When CeIr4PtSi2 [Immm] is calculated with r2SCAN, the cell volume V (Z = 2) is 255.7 Å³.

We ran HSE12s on V2W [C2/m] and found that its cell volume V (6 atoms) is 83.70 Å³.

We ran PET-OMat-S (machine-learned potential) on ZrPd4Al3 [R-3m] and found that its cell volume V (hexagonal axes, 24 atoms) is 379.3 Å³.

We ran LDA on monoclinic In₄N₂PSb [Pm, monoclinic] and found that its cell volume V is 166.4 Å³ and its number of formula units Z is 1.

When monoclinic HfNb [Cm, monoclinic] is calculated with PET-MAD-S 1.6 (machine-learned potential), the cell volume V (Z = 6) is 242.4 Å³.

When cubic B₆Tl [Pm3̄m, cubic] is calculated with r2SCAN, the cell volume V is 76.30 Å³ and the number of formula units Z is 1.

When orthorhombic CoEu₂Si₃ [Fmmm, orthorhombic] is calculated with PBE, the cell volume V is 973.4 Å³ and the number of atoms in the cell is 48.

When orthorhombic Ti₂O₃ (titanium sesquioxide) [Immm, orthorhombic] is calculated with r2SCAN+U, the cell volume V (10 atoms) is 112.7 Å³ and the volume per atom is 11.27 Å³.

When rhombohedral CuLaNa₂Si₅Sr₃Zn₄ [R3m, rhombohedral] is calculated with r2SCAN+rVV10, the cell volume V (hexagonal axes) is 1076 Å³ and the number of atoms in the cell is 48.

We ran PET-OMAD-S (machine-learned potential) on monoclinic ordered Al₀.₂₅In₀.₇₅P₀.₅As₀.₂₅Sb₀.₂₅ [Cm, monoclinic] and found that its cell volume V (32 atoms) is 858.7 Å³.

We ran GAM on tetragonal Pb₂ZnWO₆ (lead zinc tungstate) [I4/m, tetragonal] and found that its cell volume V is 270.9 Å³ and its number of formula units Z is 2.

We ran PBEsol on Hf3TiFe2 [Amm2] and found that its cell volume V is 195.2 Å³ and its number of atoms in the cell is 12.